First-principles data

| Compound | Symmetry | System | Theory | Strain energy [meV per atom] | Direction-averaged in-plane stress σ_ip (positive for tension) [GPa] |
|---|---|---|---|---|---|
| C16H24Cl2N2O4 | P-1 | -1% biaxial strain in the (001) plane | PET-OMAD-S+D3(BJ) (machine-learned potential) | 0.091 | -0.146 |